Computed values

Within r²SCAN, YAg5Ga7 (Imm2, orthorhombic) is found to have an interband part of Im ε(ω) at a photon energy of 0.5 eV of 91, an interband part of Im ε(ω) at a photon energy of 0.75 eV of 78, an interband part of Im ε(ω) at a photon energy of 1 eV of 64, an interband part of Im ε(ω) at a photon energy of 1.25 eV of 55, an interband part of Im ε(ω) at a photon energy of 1.5 eV of 42 and an interband part of Im ε(ω) at a photon energy of 2 eV of 25. Sc5ZrRh6 (Cmmm, orthorhombic) was studied in r²SCAN, where its interband part of Im ε(ω) at a photon energy of 3 eV equals 7.0 and its interband part of Im ε(ω) at a photon energy of 5 eV equals 13. Sc4MgNi5 (P4/mmm, tetragonal) was studied in r²SCAN, where its interband part of Im ε(ω) at a photon energy of 3 eV equals 13 and its interband part of Im ε(ω) at a photon energy of 5 eV equals 9.8. Within r²SCAN, Y4ScPd5 (P4/mmm, tetragonal) is found to have an interband part of Im ε(ω) at a photon energy of 0.5 eV of 13, an interband part of Im ε(ω) at a photon energy of 0.75 eV of 5.5, an interband part of Im ε(ω) at a photon energy of 1 eV of 6.0, an interband part of Im ε(ω) at a photon energy of 1.25 eV of 12, an interband part of Im ε(ω) at a photon energy of 1.5 eV of 13 and an interband part of Im ε(ω) at a photon energy of 2 eV of 7.1. Within r²SCAN, LaYMg2 (P4/mmm, tetragonal) is found to have an interband part of Im ε(ω) at a photon energy of 3 eV of 10 and an interband part of Im ε(ω) at a photon energy of 5 eV of 5.2. LiCa2Pt4Si3 (P-4m2, tetragonal) was studied in r²SCAN, where its interband part of Im ε(ω) at a photon energy of 3 eV equals 8.2 and its interband part of Im ε(ω) at a photon energy of 5 eV equals 6.4. Within r²SCAN, BaPt (P63/mmc, hexagonal) is found to have an interband part of Im ε(ω) at a photon energy of 0.5 eV of 52, an interband part of Im ε(ω) at a photon energy of 0.75 eV of 31, an interband part of Im ε(ω) at a photon energy of 1 eV of 10, an interband part of Im ε(ω) at a photon energy of 1.25 eV of 8.2, an interband part of Im ε(ω) at a photon energy of 1.5 eV of 7.8 and an interband part of Im ε(ω) at a photon energy of 2 eV of 6.9. YMgInGa (Pmmm, orthorhombic) was studied in r²SCAN, where its interband part of Im ε(ω) at a photon energy of 3 eV equals 10 and its interband part of Im ε(ω) at a photon energy of 5 eV equals 8.2. Within r²SCAN, Ag3Zn7Ga (P3m1, trigonal) is found to have an interband part of Im ε(ω) at a photon energy of 0.5 eV of 176, an interband part of Im ε(ω) at a photon energy of 0.75 eV of 87, an interband part of Im ε(ω) at a photon energy of 1 eV of 62, an interband part of Im ε(ω) at a photon energy of 1.25 eV of 44, an interband part of Im ε(ω) at a photon energy of 1.5 eV of 33 and an interband part of Im ε(ω) at a photon energy of 2 eV of 22. CaLaPd8B2 (P6/mmm, hexagonal) was studied in r²SCAN, where its interband part of Im ε(ω) at a photon energy of 0.5 eV equals 48, its interband part of Im ε(ω) at a photon energy of 0.75 eV equals 39, its interband part of Im ε(ω) at a photon energy of 1 eV equals 40, its interband part of Im ε(ω) at a photon energy of 1.25 eV equals 31, its interband part of Im ε(ω) at a photon energy of 1.5 eV equals 29 and its interband part of Im ε(ω) at a photon energy of 2 eV equals 22. Within r²SCAN, RhPtSb (F-43m, cubic) is found to have an interband part of Im ε(ω) at a photon energy of 0.5 eV of 30, an interband part of Im ε(ω) at a photon energy of 0.75 eV of 32, an interband part of Im ε(ω) at a photon energy of 1 eV of 26, an interband part of Im ε(ω) at a photon energy of 1.25 eV of 24, an interband part of Im ε(ω) at a photon energy of 1.5 eV of 24 and an interband part of Im ε(ω) at a photon energy of 2 eV of 11. Within r2SCAN+rVV10, Ba3Pd6Sb2As (P-3m1) is found to have an interband part of Im ε(ω) at a photon energy of 3 eV of 9.4 and an interband part of Im ε(ω) at a photon energy of 5 eV of 5.4. PdAl7 (Cmcm, orthorhombic) was studied in r²SCAN, where its interband part of Im ε(ω) at a photon energy of 0.5 eV equals 216, its interband part of Im ε(ω) at a photon energy of 0.75 eV equals 174, its interband part of Im ε(ω) at a photon energy of 1 eV equals 122, its interband part of Im ε(ω) at a photon energy of 1.25 eV equals 80, its interband part of Im ε(ω) at a photon energy of 1.5 eV equals 51 and its interband part of Im ε(ω) at a photon energy of 2 eV equals 25. CuAsO3 (R-3, rhombohedral) was studied in r²SCAN, where its interband part of Im ε(ω) at a photon energy of 3 eV equals 4.1 and its interband part of Im ε(ω) at a photon energy of 5 eV equals 1.8. Within r²SCAN, Sr3Pt2Au2Ge4 (Immm) is found to have an interband part of Im ε(ω) at a photon energy of 0.5 eV of 32, an interband part of Im ε(ω) at a photon energy of 0.75 eV of 24, an interband part of Im ε(ω) at a photon energy of 1 eV of 24, an interband part of Im ε(ω) at a photon energy of 1.25 eV of 16, an interband part of Im ε(ω) at a photon energy of 1.5 eV of 25 and an interband part of Im ε(ω) at a photon energy of 2 eV of 9.6. Ag2Au9Sb (P4/mmm) was studied in r²SCAN, where its interband part of Im ε(ω) at a photon energy of 0.5 eV equals 166, its interband part of Im ε(ω) at a photon energy of 0.75 eV equals 72, its interband part of Im ε(ω) at a photon energy of 1 eV equals 40, its interband part of Im ε(ω) at a photon energy of 1.25 eV equals 23, its interband part of Im ε(ω) at a photon energy of 1.5 eV equals 17 and its interband part of Im ε(ω) at a photon energy of 2 eV equals 9.6.